Simulation summary

Q: What does HSE06+BSE give for C3H7NO2 [P-1] (at 1 GPa)?
A: The lowest direct exciton binding energy is 3.383 eV, the photon energy of the first optically allowed exciton resonance is 5.871 eV and the refractive index at 589 nm including excitonic effects is 1.623.

Task: estimate the evGW+BSE result for vacancy-ordered double perovskite Cs2PbCl6 [Fm-3m] (on the lattice of Cs2GeCl6).
Answer: lowest direct exciton binding energy 1.280 eV, photon energy of the first optically allowed exciton resonance 3.349 eV and refractive index at 589 nm including excitonic effects 1.799

Task: estimate the HSE06+BSE result for CsIF6 [R-3].
Answer: lowest direct exciton binding energy 2.505 eV, photon energy of the first optically allowed exciton resonance 2.929 eV, strong-absorption edge at α = 10 × 10⁴ cm⁻¹ 2.817 eV, reflectivity at 589 nm 6.760 % and refractive index n (λ = 589 nm) 1.703

Q: What does HSE06+BSE give for NaLi3Be2S4 [Cm]?
A: The lowest direct exciton binding energy is 0.410 eV, the photon energy of the first optically allowed exciton resonance is 4.741 eV and the refractive index at 589 nm including excitonic effects is 2.349.